Simulation summary

rev-vdW-DF2 predicts that Sn3Ta2S6Se4 (P3m1) (at 0.5 GPa) has a cell volume per atom of 22.3 Å^3/atom. DFT-r2SCAN gives GdLi3Sb2 (P-3m1) a ΔH_f of -0.96 eV atom⁻¹. WC predicts that Ga substituting for Al (9-fold site) in PdAl3 (Pnma) (1 in 24) has a N(E) within ~0.4 eV of E_F of 0.265 states/eV per atom. DFT-r2SCAN gives In4AuBa2Ge3 (P-4m2) an ε_2 at 3 eV excluding the intraband (Drude) term of 15 and an ε_2 at 5 eV excluding the intraband (Drude) term of 5.7. r2SCAN+rVV10 gives In9Sn7OTe15 (R3m) a bulk modulus B of 44 GPa. DFT-r2SCAN gives Zn4CdO5 (I-4m2) an electron-phonon coupling strength calculated with r2SCAN for 0.1 added electrons per atom of 0.85, a logarithmic moment ω_log of the r2SCAN Eliashberg spectral function at a doping level of 0.1 e⁻/atom of 7.7 meV, a r2SCAN-based critical temperature for superconductivity in anisotropic theory under n-type doping of 0.1 electrons per atom of 6.2 K and a superconducting critical temperature T_c with 0.1 added electrons per atom in r2SCAN of 4.1 K. DFT-r2SCAN predicts that ZnPd6Sr2Si (C2/m) has a dip position in the reflection spectrum of 740 nm and a reflectance at the dip of 47 %. r2SCAN+rVV10 predicts that La4SiBiTe2 (P2/m) has an absorption cross section per particle volume (C_abs/V) for a small sphere immersed in water, 400 to 700 nm of 12 μm²/μm³ and an absorption cross section per particle volume (C_abs/V) for a small sphere immersed in water, 700 to 1350 nm of 5.0 μm²/μm³.